First-principles data

We ran r2SCAN on tetragonal PdNbTa in P4/nmm, no. 129 and found that its states at Fermi level with spin-orbit coupling is 0.71 per eV per atom.